First-principles data

## MnIrPt14 (Amm2)
r2SCAN results
mean Bader charge (Mn): 1.12 e
mean Bader charge (Ir): -0.01 e
mean Bader charge (Pt): -0.08 e

## Al₃CuNi₂Zr₃ (#189)
r2SCAN results
mean Bader charge (Zr): 1.48 e
mean Bader charge (Ni): -2.03 e
mean Bader charge (Cu): -2.74 e
mean Bader charge (Al): 0.78 e